According to HSE06 with spin–orbit coupling, the InₓAl₁₋ₓP (x = 0.5)/ZnₓCd₁₋ₓSe (x = 0.875) heterojunction (substrate: GaAs(110)) has a valence-band offset (In₀.₅Al₀.₅P minus Zn₀.₈₇₅Cd₀.₁₂₅Se) of 0.180 eV, a calculated band gap of In₀.₅Al₀.₅P of 2.17 eV and a calculated band gap of Zn₀.₈₇₅Cd₀.₁₂₅Se of 2.14 eV.

According to HSE06 with spin–orbit coupling, Al0.625Ga0.375N/Al0.0625Ga0.9375N on AlN(0001) (remark: this method failed a lab check: barrier for holes) has a valence-band offset (Al₀.₆₂₅Ga₀.₃₇₅N minus Al₀.₀₆₂₅Ga₀.₉₃₇₅N) of -0.544 eV.

According to a dielectric-dependent hybrid with spin–orbit coupling, the β-AlInₓGa₁₋ₓO₃ (x = 0.25)/β-(AlₓGa₁₋ₓ)₂O₃ (x = 0.375) heterojunction (substrate: β-Ga₂O₃(001)) (remark: this method failed a lab check: barrier for holes) has a valence-band offset (β-AlIn₀.₂₅Ga₀.₇₅O₃ minus β-Al₀.₇₅Ga₁.₂₅O₃) of -0.096 eV.

At the a dielectric-dependent hybrid with spin–orbit coupling level, the β-AlInₓGa₁₋ₓO₃ (x = 0.25)/β-Al₀.₅In₀.₂₅Ga₁.₂₅O₃ heterojunction (substrate: β-Ga₂O₃(−201)) (remark: this method failed a lab check: barrier for holes) shows a valence-band offset (β-AlIn₀.₂₅Ga₀.₇₅O₃ minus β-Al₀.₅In₀.₂₅Ga₁.₂₅O₃) of -0.212 eV.

According to a dielectric-dependent hybrid with spin–orbit coupling, the PbZrₓSn₁₋ₓO₃ (x = 0.25)/LaScO₃ heterojunction (substrate: PbZr₀.₂₅Sn₀.₇₅O₃(001)) has a valence-band offset (PbZr₀.₂₅Sn₀.₇₅O₃ minus LaScO₃) of 0.658 eV, a calculated band gap of PbZr₀.₂₅Sn₀.₇₅O₃ of 3.789 eV and a calculated band gap of LaScO₃ of 6.131 eV.

At the a dielectric-dependent hybrid with spin–orbit coupling level, the YLuO₃/KTaO₃ heterojunction (substrate: KTaO₃(001)) shows a valence-band offset (YLuO₃ minus KTaO₃) of 0.386 eV, a calculated band gap of YLuO₃ of 6.344 eV and a calculated band gap of KTaO₃ of 3.775 eV.

According to HSE06 with spin–orbit coupling, the MgS/Ge₁₋ₓSnₓ (x = 0.03125) heterojunction (substrate: GaAs(110)) has a valence-band offset (MgS minus Ge₀.₉₆₈₇₅Sn₀.₀₃₁₂₅) of -3.376 eV, a calculated band gap of MgS of 4.532 eV and a calculated band gap of Ge₀.₉₆₈₇₅Sn₀.₀₃₁₂₅ of 0.579 eV.

According to a dielectric-dependent hybrid with spin–orbit coupling, the KₓNa₁₋ₓTaO₃ (x = 0.5)/LaScO₃ heterojunction (substrate: Sr₀.₅Pb₀.₅Hf₀.₅Ti₀.₅O₃(001)) has a valence-band offset (K₀.₅Na₀.₅TaO₃ minus LaScO₃) of -0.058 eV, a calculated band gap of K₀.₅Na₀.₅TaO₃ of 3.822 eV and a calculated band gap of LaScO₃ of 6.189 eV.

At the HSE06 with spin–orbit coupling level, the Zn₀.₆₂₅Mg₀.₃₇₅S₀.₅₆₂₅Se₀.₄₃₇₅/GaAs heterojunction (substrate: GaAs(110)) shows a valence-band offset (Zn₀.₆₂₅Mg₀.₃₇₅S₀.₅₆₂₅Se₀.₄₃₇₅ minus GaAs) of -1.612 eV, a calculated band gap of Zn₀.₆₂₅Mg₀.₃₇₅S₀.₅₆₂₅Se₀.₄₃₇₅ of 3.044 eV and a calculated band gap of GaAs of 1.304 eV.

At the a dielectric-dependent hybrid with spin–orbit coupling level, the PbHfₓSn₁₋ₓO₃ (x = 0.75)/BiYO₃ heterojunction (substrate: PbHf₀.₇₅Sn₀.₂₅O₃(001)) shows a valence-band offset (PbHf₀.₇₅Sn₀.₂₅O₃ minus BiYO₃) of -0.410 eV, a calculated band gap of PbHf₀.₇₅Sn₀.₂₅O₃ of 3.569 eV and a calculated band gap of BiYO₃ of 3.593 eV.